DFT results

- ordered Sn0.25Si0.25Ge0.5 (space group #115): SCAN unit cell volume 99.00 Å³, number of atoms in the cell 4, volume per atom 24.75 Å³
- KO (space group P63/mmc): PET-OMAD-S (machine-learned potential) unit cell volume (8 atoms) 141.1 Å³
- CuTlSe2 (space group #122): PET-OMat-S (machine-learned potential) unit cell volume (Z = 4) 425.0 Å³
- NaCl-type CaSe: PET-MAD-S 1.6 (machine-learned potential) unit cell volume 210.0 Å³, number of formula units Z 4, volume per atom 26.25 Å³
- CuMgPdF6 (space group P42nm): r²SCAN unit cell volume (Z = 2) 215.8 Å³
- Zr3TeSe2 (space group #155): r²SCAN unit cell volume (hexagonal axes, 18 atoms) 388.3 Å³
- Tl2ZrTa2WO11 (space group #15): r²SCAN unit cell volume 872.4 Å³, number of atoms in the cell 68
- Ga5PAs4 (space group #44): PBEsol unit cell volume 442.5 Å³, number of formula units Z 2
- LiTl2CrF6 (space group #225): r²SCAN+U unit cell volume (40 atoms) 554.0 Å³
- FeS (space group #194): r²SCAN unit cell volume (4 atoms) 48.88 Å³
- Mg2GaBiO6 (space group #146): Hartree-Fock+SOC unit cell volume (hexagonal axes, 30 atoms) 317.7 Å³
- BaPO3 (space group #12): HSE06 unit cell volume (Z = 4) 272.6 Å³, volume per atom 13.63 Å³
- Ba2WO5 (space group #62): HSE06 unit cell volume (32 atoms) 491.5 Å³
- V2Pt (space group Fmmm): HSE06 unit cell volume (Z = 4) 165.0 Å³
- BiGaTe2H2 (space group #25): PET-MAD-S 1.6 (machine-learned potential) unit cell volume 136.3 Å³, number of atoms in the cell 6
- BaRh2Ga (space group #166): rev-vdW-DF2 unit cell volume (hexagonal axes, Z = 3) 282.8 Å³, volume per atom 23.57 Å³
- YbRhIn5 (space group #123): r²SCAN unit cell volume (Z = 1) 159.2 Å³
- KBPO4F (space group Cc): r²SCAN unit cell volume (32 atoms) 422.4 Å³
- HfPd6Zn (space group #123): HSE06 unit cell volume 122.5 Å³, number of atoms in the cell 8, volume per atom 15.31 Å³
- Nb5Au2 (space group #139): r²SCAN unit cell volume 250.0 Å³, number of formula units Z 2, volume per atom 17.86 Å³
- TaBr3 (space group #189): r²SCAN+rVV10 unit cell volume 229.4 Å³, number of atoms in the cell 8, volume per atom 28.67 Å³
- Fr2Cd2S3 (space group #12): r²SCAN+rVV10 unit cell volume 443.7 Å³, number of formula units Z 2
- Fe3Ni5 (space group #25): PET-OMat-S (machine-learned potential) unit cell volume (8 atoms) 88.86 Å³
- Cs2NaMoF6 (space group #225): HSE06 unit cell volume (Z = 4) 709.0 Å³